First-principles data

TbVB4 [Pbam] was studied in r²SCAN, where its ε′(633 nm) equals 5.8 and its imaginary dielectric function ε_2(633 nm) equals 17.

Ca6Si2ON [Fm-3m] was studied in r²SCAN, where its ε′(633 nm) equals 7.6 and its imaginary dielectric function ε_2(633 nm) equals 2.0.

BaPdCuSi [R3m] was studied in r²SCAN, where its ε′(633 nm) equals -3.7 and its imaginary dielectric function ε_2(633 nm) equals 14.

Within r²SCAN, ZrIn5 [P4/mmm] is found to have an ε′(633 nm) of -19 and an imaginary dielectric function ε_2(633 nm) of 36.

CaAgAuZn2 [Imm2] was studied in r²SCAN, where its ε′(633 nm) equals -19 and its imaginary dielectric function ε_2(633 nm) equals 10.

Ni4IrZn3 [Pmma] was studied in r²SCAN, where its ε′(633 nm) equals -11 and its imaginary dielectric function ε_2(633 nm) equals 23.

Within r²SCAN, Fe2ZnGa [P4/mmm] is found to have an ε′(633 nm) of 5.3 and an imaginary dielectric function ε_2(633 nm) of 19.

La3Ir2Cu2Si4 [Immm] was studied in r²SCAN, where its ε′(633 nm) equals 5.8 and its imaginary dielectric function ε_2(633 nm) equals 15.